Compound	Space group	Method	Elastic shear modulus [GPa]	Young's modulus [GPa]	Poisson's ratio	D_calc [g cm⁻³]	Bulk modulus under hydrostatic loading [GPa]
GeSbTe3	R3m	r2SCAN+rVV10	10.8	29.1	0.35	6.37	30.5